DFT (r2SCAN) gives CuMnGaS3 (space group Cm, #8) a CBM effective mass of 0.37 m₀.
DFT (r2SCAN) gives La3AlCrS7 (space group P21, #4) a net magnetization of 0.00 μ_B/atom.
r2SCAN+U predicts that Na3CrO4 (space group P21, #4) has an effective electron mass in the b direction of 9.3 m₀, a me* at 20° from [10−1] of 30 m₀ and a mn* at 20° to the bc-plane normal of 41 m₀.
phonons alone in r2SCAN, at 300 K predicts that CaAg5Cd (space group I-4m2) has an electron λ_mfp (300 K, r2SCAN) of 18.9 nm.
r2SCAN+rVV10 gives LaMnC (space group P4/nmm, #129) a calculated electronic band gap of a single layer of 0.00 eV.
r2SCAN+rVV10 gives NpBr3 (space group Cmcm) an energy above the hull (EAH) of 8 meV per atom, a cohesive energy (E_coh) of 4.28 eV atom⁻¹, a density ρ of 6.64 g/cm^3 and a formation energy with SOC of -1.881 eV atom⁻¹. Experimentally, NpBr3 (Cmcm) has a density of 6.62 g/cm³ (β, PuBr3 type). Experimentally, NpBr3 (phase not stated) has a formation enthalpy of -174 kcal/mol (298 K).
r2SCAN+rVV10 gives Cs2PbZn2Te4 (space group C2/m) an EFG tensor eigenvalue Vzz for Cs of -4.25 ×10²¹ V/m², an EFG asymmetry (Cs) of 0.33, an abs(CQ) for Cs of 0.352 MHz, a position of the highest-frequency peak in the cesium NQR spectrum of 0.075 MHz, an EFG tensor eigenvalue Vzz for Pb of 23.9 ×10²¹ V/m² and an EFG asymmetry (Pb) of 0.01.
TASK predicts that MnCr2O8 (space group P-3, #147) (spins up-up-down) has a net magnetization of 0.09 μ_B/atom.
DFT (r2SCAN) predicts that Ge2CuS3 (space group P-3m1, #164) has a calculated VBM–CBM gap of 0.00 eV.
DFT (r2SCAN) predicts that AgVF6 (space group R-3m) has an energy above the hull (EAH) of 24 meV per atom, a cohesive energy (E_coh) of 4.13 eV atom⁻¹ and a density ρ of 4.54 g/cm^3.
hybrid DFT (HSE06) predicts that Li on Ga's site next to O on N's site in wurtzite GaN (space group P63mc) (remark: shallow levels aren't counted) has a highest stable q of 1 e and a q_min (most negative stable charge) of -1 e.
DFT (PBEsol) gives WMn2Zn (space group P4/mmm) a net magnetization of 0.44 μ_B/atom.
DFT (r2SCAN) gives SrCaF5 (space group P4/mmm) a Js of 0.13 T and an electron spin polarisation at εF of -100 %.
DFT (r2SCAN) predicts that Nb4CdC2As (space group P-6m2, #187) has a formation energy of -0.61 eV atom⁻¹.
DFT (r2SCAN) predicts that In4N2PAs (space group Pm) (+2.25% shear strain between [010] and [001]) has a min. optical phonon freq. at Γ (imag. as negative) of 43.47 1/cm.
r2SCAN with HSE06 band edges gives H_i in MoO3 (molybdic anhydride) (space group Pna21, #33) a (+1/0) defect level above the top of the valence band of 3.06 eV and a (+1/0) defect level below the bottom of the conduction band of 0.02 eV.
r2SCAN+U+rVV10 predicts that CoZrBr6 (space group C2/c, #15) (at 300 K) has an upper cut-off frequency enclosing 50% of the integrated spectral thermal conductivity κ(ω) for 100 nm grains of 32 1/cm and an upper cut-off frequency enclosing 90% of the integrated spectral thermal conductivity κ(ω) for 100 nm grains of 65 1/cm.
hybrid DFT (HSE06) predicts that SrVF6 (space group P-1, #2) has a clamped-ion dielectric permittivity ε(∞) of 2.50, a refractive index (RI) of 1.58, a refractive index anisotropy (Δn) of 0.049, a sub-gap reflectivity R of 0.051 and an electronic polarizability of 7.97 Å³ per formula unit.
r2SCAN+rVV10 predicts that Y2Se2S (space group Immm, #71) (at 300 K) has a median mean free path of heat-carrying phonons of 41 nm, a median group velocity vg of the heat carriers of 2.4 km s⁻¹ and a thermal-conductivity-weighted median phonon lifetime of 14 ps.
DFT (r2SCAN) predicts that HfCo4Ga3 (space group P4/mmm, #123) has a shortest Co–Ga bond length of 2.50 Å and a shortest Hf–Co bond length of 2.59 Å.
DFT (r2SCAN) predicts that HfTiGa2 (space group I41md, #109) has an abs(CQ) for Ti of 9.74 MHz and a position of the highest-frequency peak in the titanium NQR spectrum of 2.05 MHz.
DFT (r2SCAN) gives BaCaRh4 (space group F-43m, #216) a formation energy of -0.24 eV atom⁻¹.
SOGGA11 gives Sr2Ir2O7 (space group Fd-3m) a DOS near EF (about ±0.4 eV) of 0.770 states/eV per atom and a maximum spin magnetic moment on a single atom of 0.001 Bohr magnetons.
r2SCAN+U gives Sr2TaVO6 (space group I4/m, #87) a ∂Eg/∂p of -13.3 meV/GPa, a calculated band gap volume deformation potential of 2.29 eV, a calculated direct-gap volume deformation potential aV of 1.72 eV, a normalized volume derivative of the magnetic moment, (V/M)(dM/dV) of 0.30 and a bulk modulus −V(∂P/∂V) of 173 GPa.